Simulation summary

At the r²SCAN level, TaPd6Al (P4/mmm) shows a volume of the conventional unit cell (Z = 1) of 118.8 Å³.

At the rVV10 level, LuAt3 (Cmcm) shows a volume of the conventional unit cell (Z = 4) of 663.3 Å³.

At the EAM (force field) level, MgPb (No. 51) (remark: doubtful: it relaxed to a cell whose proportions differ from the given one's by over 8%) shows a volume of the conventional unit cell (4 atoms) of 102.7 Å³.

At the HSE06 level, vacancy-ordered double perovskite potassium hexachlorotitanate(IV) (No. 225) shows a volume of the conventional unit cell of 988.3 Å³ and a number of atoms in the cell of 36.

According to MACE-MPA-0 (machine-learned potential), AgCd2InS4 (No. 8) has a volume of the conventional unit cell (16 atoms) of 414.0 Å³ and a volume per atom of 25.87 Å³.

At the SG4 level, InScO2 (No. 166) shows a volume of the conventional unit cell (hexagonal axes) of 182.8 Å³, a number of formula units Z of 3 and a volume per atom of 15.24 Å³.

At the r²SCAN level, Ca3Au2Pb3 (No. 189) shows a volume of the conventional unit cell of 212.5 Å³ and a number of atoms in the cell of 8.

At the r2SCAN+rVV10 level, Ga2Sn2O5 (No. 60) shows a volume of the conventional unit cell of 499.3 Å³, a number of formula units Z of 4 and a volume per atom of 13.87 Å³.